Compound	Space group	Method	Shear modulus [GPa]	Young's modulus [GPa]	Poisson ratio	Density [g/cm³]	Hydrostatic bulk modulus [GPa]	Universal anisotropy index
iron(II) ultraphosphate	P-1	r²SCAN+U	29.1	66.5	0.14	2.90	30.6	0.38
InMgSm	P-62m	r2SCAN meta-GGA	41.5	100	0.20	6.08	56.2	0.31